Computed values

Calculations on C1 Fe2 Zn1 (R3m) with r2SCAN yield a ratio of absorption cross-section to particle volume for a small sphere suspended in water at wavelengths of 400 to 700 nm of 15 μm²/μm³ and a ratio of absorption cross-section to particle volume for a small sphere suspended in water at wavelengths of 700 to 1350 nm of 4.0 μm²/μm³.
Calculations on haydeeite (MgH₆Cu₃O₆Cl₂) with HISS (remark: doubtful) yield a calculated max. energy gap near E_F of 4.909 eV.
With Boltzmann equation in the hybrid HSE06, we obtain for Ba3 Mo1 N3 (P6₃/m) a relative coherence contribution to the lattice thermal conductivity at 300 K (BTE, HSE06) of 6.34 % and an average phonon broadening relative to mode frequency at 300 K from the BTE with the HSE06 hybrid functional of 4.03 %.
With SevenNet-l3i5 (machine-learned potential), we obtain for BaPd2Ge (R-3m) a volume of 24 Å³/atom.
With r²SCAN+rVV10, we obtain for a Co₂MnGa(100)/TmMg(100) junction a work of separation W_sep of 3.99 J m-2, a minimum interfacial distance of 2.54 Å and a ΔΦ (Co₂MnGa relative to TmMg) of 1.05 eV.
Calculations on MnCoRhGe (F-43m) with r2SCAN yield a fractional change in magnetic moment per fractional change in volume of 0.38 and a B of 197 GPa.
Calculations on O32 V1 Zr15 (P1) with r²SCAN+U yield a V-site V_zz of 10.3 ×10²¹ V/m², an EFG asymmetry (V) of 0.23, a magnitude of C_Q(V) of 13.0 MHz and a maximum vanadium nuclear quadrupole resonance (NQR) frequency of 2.77 MHz.
With r²SCAN+rVV10, we obtain for a TiSi₂(010) [Cmcm]/ScAlO₃(001) junction (remark: this method failed a lab check: work of separation) a work of separation W_sep of 1.78 J m-2.